First-principles data

r2SCAN meta-GGA gives EuAu4Ge2 (Cmmm) a magnetic moment of 0.00 μB per formula unit.

optB86b-vdW predicts that cubic VMnRuCo (F-43m, no. 216) has a magnetic moment of 4.76 μB per formula unit.

r2SCAN meta-GGA predicts that Fe2Ni5Rh4 (C2/m) has a magnetic moment of 13.47 μB per formula unit.

PBE+U gives monoclinic NiZnMn4O8 (C2/m, no. 12) (remark: another spin order may be lower) a magnetic moment of 2.00 μB per formula unit.

r2SCAN+rVV10 predicts that half-Heusler LiCdAs has a magnetic moment of 0.00 μB per formula unit.

r2SCAN meta-GGA gives trigonal Si7P9H3 (P3, no. 143) a magnetic moment of 0.00 μB per formula unit.

r2SCAN+U predicts that WOCl2 (C2/c) has a magnetic moment of 0.00 μB per formula unit.

r2SCAN0 predicts that triclinic SrZr7SbO16 (P1, no. 1) has a magnetic moment of 1.0 μB per formula unit.

r2SCAN+rVV10 predicts that orthorhombic CsCaBr3 (cesium calcium bromide) (Pnma, no. 62) has a magnetic moment of 0.00 μB per formula unit.

r2SCAN meta-GGA gives Ba6Fe25S27 (P-4m2) a magnetic moment of 24.00 μB per formula unit.

r2SCAN meta-GGA predicts that filled β-Mn-type Mo3Pt2N has a magnetic moment of 0.00 μB per formula unit.

r2SCAN meta-GGA gives Y5Sb4Se (Immm) a magnetic moment of 0.00 μB per formula unit.

GGA-PBEsol predicts that Pd2Pt3Ni2 (I4mm) (remark: another spin order may be lower) has a magnetic moment of 1.96 μB per formula unit.

r2SCAN+rVV10 predicts that rhombohedral Al3O3N (R-3m, no. 166) has a magnetic moment of 0.00 μB per formula unit.

LAK predicts that Hf2WTiO8 (C222) (remark: another spin order may be lower) has a magnetic moment of 2.00 μB per formula unit.

r2SCAN+rVV10 predicts that rhombohedral Bi2SeCl (R-3m, no. 166) has a magnetic moment of 0.00 μB per formula unit.